Computed values

## Mo4C2SiGe (P-6m2)
PBEsol results
conventional cell volume: 102.4 Å³
number of atoms in the cell: 8

## Pd3Cd (Pm-3m)
LAK results
unit-cell volume (4 atoms): 69.77 Å³

## RbV3O8 (P21/m)
r2SCAN+rVV10 results
unit-cell volume: 319.9 Å³
number of atoms in the cell: 24
volume per atom: 13.33 Å³

## Rb2PbSi3O9 (P63/m)
r²SCAN results
volume of the conventional unit cell (30 atoms): 446.1 Å³

## PdB (Cmcm)
HISS results
unit cell volume (Z = 4): 81.68 Å³

## W4Mn3Cr5Ge2Si2 (Fmm2)
PBEsol results
unit-cell volume (Z = 4): 803.1 Å³

## In6PAs4Sb (P3m1)
PBEsol results
unit cell volume (Z = 1): 344.7 Å³

## CaPb3Te4 (Pm-3m)
r2SCAN+rVV10 results
unit cell volume (8 atoms): 271.0 Å³
volume per atom: 33.87 Å³

## Bi2RuO6 (C2/m)
r²SCAN results
unit cell volume (Z = 4): 475.9 Å³

## NaPo (P63/mmc)
r2SCAN+rVV10 results
cell volume: 269.7 Å³
number of atoms in the cell: 8

## LuNi (Pnma)
r²SCAN results
cell volume: 148.2 Å³
number of formula units Z: 4

## HfZr2S3Te3 (Cm)
rev-vdW-DF2 results
conventional cell volume: 474.5 Å³
number of atoms in the cell: 18

## MgAgAs-type ScAuSn
PBEsol results
unit cell volume (12 atoms): 264.6 Å³

## La2WO6 (C2/c)
r²SCAN results
unit-cell volume (Z = 4): 538.9 Å³

## Mg2GeSnO6 (R3)
rigid-ion Morse (force field) results
volume of the conventional unit cell (hexagonal axes): 319.8 Å³
number of formula units Z: 3

## LiCdN (R3m)
r²SCAN results
unit-cell volume (hexagonal axes, Z = 6): 261.9 Å³
volume per atom: 14.55 Å³

## Mg4Zn3O7 (C2/m)
r²SCAN results
unit-cell volume (28 atoms): 265.5 Å³

## ordered CdS0.25Se0.75 (P-43m)
PBEsol+U results
conventional cell volume (8 atoms): 218.7 Å³

## Sn2MoS2Se4 (P-3m1)
r2SCAN+rVV10 results
remark: doubtful: two programs disagree under rVV10
unit-cell volume (9 atoms): 215.7 Å³
volume per atom: 23.96 Å³

## H3P7O9 (P-1)
r²SCAN results
unit cell volume (76 atoms): 1263 Å³

## Ti4C3N (R-3m)
PBE results
unit-cell volume (hexagonal axes, Z = 3): 242.1 Å³

## Mg2CdZnS4 (Cm)
PBEsol+D3(BJ) results
unit cell volume: 351.2 Å³
number of formula units Z: 2

## WHfS2Se2 (R3m)
r2SCAN+rVV10 results
unit cell volume (hexagonal axes, Z = 3): 382.0 Å³

## PbO2 (P2/m)
r²SCAN results
volume of the unit cell: 402.0 Å³
number of atoms in the cell: 27